Simulation summary

amorphous Al0.46Ti0.24Mg0.15Si0.15O1.62 / r2SCAN (remark: a learned potential made the glass) / static dielectric constant: 10.766
Y6GaTe3Se2 in #12 / r2SCAN+rVV10 / electrons per atom (filled shells, Y 4d): 2.1 / band centre from the Fermi level (filled shells, Y 4d): -3.21 eV / electrons per atom (filled shells, Ga 4s): 1.2 / band centre from the Fermi level (filled shells, Ga 4s): -6.41 eV / electrons per atom (filled shells, Ga 4p): 2.6 / band centre from the Fermi level (filled shells, Ga 4p): -1.51 eV
TiTa3Ir4 in #123 / r2SCAN / nearest neighbours (Ti–Ir): 2.65 Å / nearest neighbours (Ta–Ir): 2.79 Å
Sr3Np2PuN6 in #12 / r2SCAN / states at Fermi level with spin-orbit coupling: 0.43 per eV per atom